Computed values

* Sr2IrPtGa4 (#38), biaxially strained by +1.5% in the (001) plane: revTPSS mean density of states in a window of roughly ±0.2 eV centred on E_F 0.429 states/eV per atom